zirconium niobium carbide (ZrNb3C4) (R-3m, no. 166) was studied in r²SCAN, where its unscreened plasma frequency equals 5.6 eV, its square root of the mean-square Fermi velocity equals 0.65 ×10⁶ m/s, its ω_log equals 26 meV, its Allen–Dynes root-mean-square phonon frequency ω2 equals 39 meV, its electron-phonon coupling constant λ times mean square phonon energy equals 1400 meV² and its phonon energy ħω where cumulative λ(ω) reaches λ/2 equals 22 meV.
Within r2SCAN+rVV10, RbNb4Br11 (Pmma) is found to have an electron DOS mass mde of 2.8 m_e, an effective density of states in the conduction band at 300 K of 1.2e+20 per cm³, an energy difference between the first and second conduction bands of 0.00 eV, a hole eff. mass of 3.0 m_e, a hole DOS effective mass of 4.7 m_e and an effective density of states in the valence band at 300 K of 2.5e+20 per cm³.